Calculated properties

When orthorhombic In1 O3 Sc1 in Ibca is calculated with DFT (r2SCAN), the conventional cell volume is 1003 Å³ and the number of atoms in the cell is 80.

We ran PET-OMat-S (machine-learned potential) on tetragonal Al2 In1 S8 Sr2 V1 in P-42m and found that its unit-cell volume is 355.0 Å³ and its number of atoms in the cell is 14.

We ran DFT (PBEsol) on Li in Fm-3m and found that its conventional cell volume is 80.94 Å³ and its number of atoms in the cell is 4.

When trigonal Al2 Ga1 In3 Sb6 in P3m1 is calculated with PET-OMat-S (machine-learned potential), the unit cell volume (12 atoms) is 399.4 Å³.